DFT results

- Mg$_{2}$FeO$_{3}$ (C2/m, #12): r2SCAN+U volume of the unit cell (Z = 2) 115.3 Å³
- WPd$_{2}$Pt (I4/mmm, #139): DFT (PBEsol) volume of the unit cell 117.6 Å³, number of formula units Z 2
- SnSi$_{6}$Ge$_{7}$ (R3m, #160): PET-MAD-S 1.6 (machine-learned potential) volume of the unit cell (hexagonal axes, Z = 3) 939.5 Å³
- KSmTe$_{2}$ (R-3m, #166): DFT (r2SCAN) volume of the unit cell (hexagonal axes, 12 atoms) 454.8 Å³
- FeO(OH) (R3m, #160): DFT (r2SCAN) volume of the unit cell (hexagonal axes, 48 atoms) 435.8 Å³, volume per atom 9.080 Å³
- TaNb$_{6}$Mo$_{3}$ (P2$_{1}$/m, #11): DFT (r2SCAN) volume of the unit cell 343.8 Å³, number of atoms in the cell 20
- HgMgSeTe (R3m): TPSS volume of the unit cell (hexagonal axes) 380.7 Å³, number of formula units Z 3
- 2H-TaS$_{2}$ (P6$_{3}$/mmc, #194): PBE+D3(BJ) volume of the unit cell 113.5 Å³, number of atoms in the cell 6
- DyScGe (I4/mmm): DFT (r2SCAN) volume of the unit cell 277.3 Å³, number of atoms in the cell 12
- CdScAsS (R3m): sX-LDA volume of the unit cell (hexagonal axes, Z = 3) 313.4 Å³
- AgCSeO3F3 (R-3): r2SCAN+rVV10 volume of the unit cell (hexagonal axes, Z = 6) 820.8 Å³
- CoCuSi$_{4}$ (R-3m, #166): DFT (PBEsol) volume of the unit cell (hexagonal axes, 18 atoms) 240.5 Å³, volume per atom 13.36 Å³
- antifluorite Na$_{2}$S: PET-MAD-S 1.6 (machine-learned potential) volume of the unit cell (Z = 4) 275.8 Å³
- Mg2LaInSi (I4mm): DFT (r2SCAN) volume of the unit cell (Z = 2) 239.4 Å³
- CuZr2Sb3 (P-4m2): PET-OMAD-S (machine-learned potential) volume of the unit cell 128.4 Å³, number of atoms in the cell 6
- TaVC (P3m1, #156): DFT (r2SCAN) volume of the unit cell 37.18 Å³, number of atoms in the cell 3
- Y$_{2}$GeSiO$_{7}$ (Cm, #8): SevenNet-0 (machine-learned potential) volume of the unit cell (22 atoms) 308.0 Å³
- Ti$_{2}$WGa$_{2}$ (P4/mbm, #127): MACE-MPA-0 (machine-learned potential) volume of the unit cell 155.2 Å³, number of formula units Z 2
- Sn$_{4}$ZnPbS$_{2}$Te$_{4}$ (Cm, #8): PET-OMat-S (machine-learned potential) volume of the unit cell (24 atoms) 771.5 Å³
- PbBiTe3 (P-31m): rev-vdW-DF2 volume of the unit cell 364.1 Å³, number of formula units Z 2, volume per atom 36.41 Å³
- K$_{2}$OsO$_{2}$Cl$_{4}$ (I4/mmm, #139): DFT (PBE) volume of the unit cell 460.3 Å³, number of atoms in the cell 18
- BaCaSi (Pnma, #62): DFT (r2SCAN) volume of the unit cell (12 atoms) 396.1 Å³
- CaPb4Te5 (C2/m): r2SCAN+rVV10 volume of the unit cell (20 atoms) 676.8 Å³
- Cd$_{3}$Hg$_{2}$Se$_{5}$ (I-4m2, #119): DFT (PBEsol) volume of the unit cell 571.1 Å³, number of formula units Z 2